First-principles data

Mg$_{16}$Ge$_{7}$Si$_{8}$CN$_{32}$ (space group Cm, #8); r2SCAN, harmonic; edge wavenumber ratio ν$_{high}$/ν$_{low}$ for the first gap in the r2SCAN lattice vibration spectrum (1 in the absence of a gap): 1; ZPVE (r²SCAN): 91.9 meV/atom; DFT (r2SCAN) vibrational entropy at T = 298 K: 774 J/(mol K)
La2Pt3Au4 (space group Fmmm); r2SCAN; E_above_hull: 3 meV/atom; cohesive energy: 5.13 eV per atom; DOS(E$_{F}$): 0.40 per eV per atom; bare linear specific-heat coefficient γ$_{b}$: 8.37 mJ/(mol K²); density: 15.19 g/cm³; SOC-corrected formation energy: -0.828 eV per atom